First-principles data

We ran r2SCAN on arsenopyrite-type FeSbS and found that its electron effective mass m_n* (density of states) is 7.7 mₑ, its electron effective density of states (Nc) at room temperature is 5.4e+20 cm^-3, its energy difference between the first and second conduction bands is 0.00 eV, its hole effective mass m_p* is 2.0 mₑ, its density of states effective mass of holes is 4.1 mₑ and its N_V (300 K) is 2.1e+20 cm^-3.
We ran r2SCAN on Mn4Co3 (R-3) (remark: metallic, and in good metals electrons carry most of the heat) and found that its B/G is 1.63, its v_l is 6.24 km s⁻¹, its transverse sound velocity is 3.62 km s⁻¹, its average speed of sound is 4.02 km s⁻¹, its T_D is 525 K and its minimum lattice thermal conductivity is 1.4 W/mK.
We ran r2SCAN on Cu3MnTe2S2 (Cmm2) (remark: metallic, and in good metals electrons carry most of the heat) and found that its B/G is 1.90, its v_l is 3.39 km s⁻¹, its transverse sound velocity is 1.89 km s⁻¹, its average speed of sound is 2.10 km s⁻¹, its T_D is 222 K and its minimum lattice thermal conductivity is 0.50 W/mK.
We ran r2SCAN+rVV10 on InBi (Fm-3m) and found that its unscreened intraband plasma energy is 8.26 eV, its lowest plasmon energy is 13.27 eV, its negative of the ratio of the real to the imaginary part of the permittivity at 633 nm is 1.4, its absorptance averaged over the solar spectrum in the opaque limit is 19 %, its visible light transmittance of a 10 nm film is 16 % and its average imaginary part of the interband relative permittivity (800–2500 nm) is 26.
When Vac_Te in SrSnTeO6 (P312) (at the chemical potential limit most favorable to the defect) is calculated with r2SCAN with HSE06 band edges, the defect formation energy ΔH_D,q (q = +4, E_F = E_V) is 5.03 eV, the defect formation energy ΔH_D,q (q = +3, E_F = E_V) is 4.95 eV, the defect formation energy ΔH_D,q (q = +2, E_F = E_V) is 5.75 eV, the defect formation energy ΔH_D,q (q = +1, E_F = E_V) is 7.75 eV, the defect formation energy ΔH_D,q (q = -1, E_F = E_V) is 12.50 eV and the defect formation energy ΔH_D,q (q = -2, E_F = E_V) is 16.01 eV.
When PrAg3Se3 (P-31m) is calculated with r2SCAN+rVV10 (remark: 4f levels left out), the computed bandgap energy is 1.09 eV.
When CaFe2AsP (I4mm) is calculated with r2SCAN, the worst-axis resistivity scaling figure of merit ρ_0 × λ is 93.7 ×10⁻¹⁶ Ω m².
We ran HSE06 on KHo(CO3)2 (C2/c) and found that its clamped-ion dielectric permittivity ε(∞) is 2.60, its refraction index is 1.61, its Δn is 0.118, its normal-incidence reflectance below the band gap is 0.055 and its electronic polarizability is 10.7 Å³ per formula unit.
We ran r2SCAN on Mg2Ag8Sb (C2/m) and found that its density of states at the Fermi level with spin-orbit coupling is 0.29 per eV per atom.
When Na3NbO4 (C2/m) is calculated with r2SCAN, the electron polaron coupling constant α is 7.37, the hole Fröhlich parameter α_h is 15.6 and the average longitudinal optical (LO) phonon energy is 54 meV.
We ran r2SCAN+rVV10 on MgPTe3 (C2/m) (300 K) and found that its median heat-carrier speed in the most thermally conductive direction is 1.6 km s⁻¹ and its τ_median of heat carriers along the axis of largest κ is 16 ps.
We ran r2SCAN on LaCu2 (I41/amd) and found that its enthalpy of formation is -0.18 eV per atom.
When Ti2Nb4C3As3 (C2/c) is calculated with r2SCAN, the electronic density of states at the Fermi level N(E_F) is 0.25 per eV per atom.
When I4/mmm ZrAl3(001) on F-43m InSb(100) is calculated with r2SCAN+rVV10 with HSE06 band edges (remark: this method failed a lab check: a barrier's change between two metals on one substrate), the electron injection barrier is 0.07 eV and the hole injection barrier is 0.02 eV.
We ran r2SCAN+U on Cr2ReO6 (P42/mnm) and found that its hole effective mass in the ab plane is 1.7 mₑ and its hole effective mass along the c axis is 2.3 mₑ.
We ran r2SCAN on Hf4SnSb7 (Pm) and found that its tin electric field gradient (V_zz) is -27.1 ×10²¹ V/m² and its quadrupole asymmetry parameter for tin is 0.02.